First-principles data

Ni3Ge(100) [Pm-3m] with a Hf3Te2(001) [I4/mmm] overlayer by r2SCAN+rVV10 -> work of separation 2.23 J/m^2, shortest distance across the interface 2.53 Å, interfacial contact potential -1.06 eV
barium orthoplumbate (001) [I4/mmm] with a zirconium carbide (100) [Fm-3m] overlayer by r2SCAN+rVV10 (remark: this method failed a lab check: work of separation) -> work of separation 0.99 J/m^2
C2/m TaTe2(20-1) on C2/c Ta2O5(100) by r2SCAN+rVV10 (remark: this method failed a lab check: work of separation) -> work of separation 0.330 J/m^2
SrTiN2(001) [P4/nmm] with a germanium(100) [Fd-3m] overlayer by r2SCAN+rVV10 -> work of separation 1.83 J/m^2, shortest distance across the interface 2.01 Å, interfacial dipole energy 3.47 eV
R-3m PtCoO2(0001) on Fm-3m CdO(100) by r2SCAN+rVV10 (remark: this method failed a lab check: work of separation) -> work of separation 2.72 J/m^2
V2B3(010) [Cmcm] with a lead(111) [Fm-3m] overlayer by r2SCAN+rVV10 -> work of separation 2.58 J/m^2, shortest distance across the interface 2.75 Å, interfacial contact potential -0.484 eV
La2BiO2(103) [I4/mmm] with a Nb6C5(021) [C2/m] overlayer by r2SCAN+rVV10 -> work of separation 2.18 J/m^2, shortest distance across the interface 2.02 Å, interfacial contact potential 0.00 eV
barium titanate (100) [P4mm] with a silver subfluoride (10-10) [P-3m1] overlayer by r2SCAN+rVV10 (remark: this method failed a lab check: work of separation) -> work of separation 1.42 J/m^2